Computed values

formula & symmetry & theory & ħω_p [eV] & rms Fermi velocity ⟨v_F²⟩^(1/2) [×10⁵ m/s] & ρ·λ [×10⁻¹⁶ Ω m²] & min. plasma freq. [eV] & ħω_p (max) [eV] & ρ$_{0λ}$ along the best axis [×10⁻¹⁶ Ω m²] \\
\hline
Y$_4$Pd$_3$Ga & Pmm2 & DFT-r2SCAN & 3.22 & 3.75 & 19.7 & 2.02 & 4.04 & 12.2 \\
Mg$_2$IrPt & P4/mmm & DFT-r2SCAN & 6.34 & 8.33 & 11.4 & 5.90 & 6.55 & 10.5 \\
SrAg$_4$Au$_2$ & Cmmm & DFT-r2SCAN & 5.66 & 9.14 & 14.9 & 5.21 & 6.43 & 11.7 \\
Sr2Ir4Sn3Bi & P-4m2 & DFT-r2SCAN & 3.33 & 4.40 & 20.5 & 1.91 & 3.85 & 15.7 \\
AgGa$_6$Al$_2$ & P$\bar{6}$m2 & DFT-r2SCAN & 9.70 & 13.2 & 7.48 & 9.67 & 9.76 & 7.35 \\
Mg$_5$Ag & P4/mmm & DFT-r2SCAN & 7.32 & 11.5 & 11.0 & 7.15 & 7.66 & 10.8 \\
Ca$_2$Cu$_2$Sn$_3$ & C2/m & DFT-r2SCAN & 4.75 & 6.40 & 15.3 & 4.07 & 5.21 & 12.3 \\
NbW$_3$Mo$_2$ & Imma & DFT-r2SCAN & 6.81 & 8.26 & 9.23 & 6.67 & 7.03 & 9.07 \\
Sr$_2$Ni$_3$Zn$_2$ & C2/m & DFT-r2SCAN & 3.23 & 3.77 & 20.1 & 2.41 & 4.10 & 14.0 \\
Sc11Mg13 & Cmmm & DFT-r2SCAN & 2.84 & 3.02 & 20.4 & 2.56 & 3.16 & 17.0 \\
CrFe$_{14}$Al & P4/mmm & DFT-r2SCAN & 3.81 & 3.16 & 13.9 & 3.76 & 3.90 & 13.3 \\
AgMnOSe & P4/nmm & DFT-r2SCAN & 1.92 & 3.17 & 45.9 & 0.38 & 2.34 & 31.1 \\